Computed values

| formula | space group | theory | elastic constant (C11) [GPa] | elastic constant (C12) [GPa] | elastic constant (C44) [GPa] |
|---|---|---|---|---|---|
| WO2 | Fm-3m | r2SCAN+U | 635 | 142 | 159 |